First-principles data

Ca2 F2 O2 (C2/m, #12)
functional: DFT (r2SCAN)
mean on-site interatomic force constant (IFC) for Ca: 143 N/m
mean on-site interatomic force constant (IFC) for O: 198 N/m
mean on-site interatomic force constant (IFC) for F: 90 N/m

AgC$_5$O$_3$NH$_4$S (C2, #5), n-type conduction
functional: r2SCAN with spin–orbit coupling
absolute Seebeck coefficient S(T = 600 K) at doping level N = 1e+18 cm⁻³: -776 μV/K
absolute Seebeck coefficient S(T = 600 K) at doping level N = 1e+19 cm⁻³: -578 μV/K
absolute Seebeck coefficient S(T = 600 K) at doping level N = 1e+20 cm⁻³: -380 μV/K
absolute Seebeck coefficient S(T = 600 K) at doping level N = 1e+21 cm⁻³: -180 μV/K